DFT results

| Crystal | Symmetry | System | Theory | Density of states within about 0.4 eV of the Fermi level [states/eV per atom] |
|---|---|---|---|---|
| PtAlIn | P4/nmm | 1 + 1 superlattice | HSE12s | 0.332 |